First-principles data

MoCr2Pd9 (space group P4/mmm)
functional: r²SCAN with spin–orbit coupling
magnetic anisotropy constant: -0.11 MJ/m³
magnetic anisotropy energy: -0.063 meV per magnetic atom

Zr4AlC3 (space group P63/mmc)
functional: r²SCAN
volume: 15 Å³/atom